First-principles data

formula  space group  system  theory  static relative permittivity supplied to AMSET  effective polar-optical-phonon (POP) energy [meV]
Cu4HfSe4  P-43m  temperature: 600, bands: hse06, carriers: electrons, doping: 19  phonons at Γ and the response to a field (r²SCAN)  9.3  21
rhombohedral ZnInAsSe  R3m, no. 160  -  phonons at Γ and the response to a field (r²SCAN)  12.7  27
beta-AgGaO2  -  temperature: 300, bands: hse06, carriers: holes, doping: 19  phonons at Γ and the response to a field (r²SCAN)  10.4  42
trigonal CsAu3S2  P-3m1, no. 164  temperature: 900, bands: hse06, carriers: holes, doping: 19  phonons at Γ and the response to a field (r²SCAN)  7.8  7
K2BeSnTe4  I-42m  -  phonons at Γ and the response to a field (r²SCAN)  10.5  18
cubic Ba2AgBi  Fm-3m, no. 225  temperature: 300, bands: hse06, carriers: holes, doping: 19  phonons at Γ and the response to a field (r²SCAN+rVV10)  38.2  12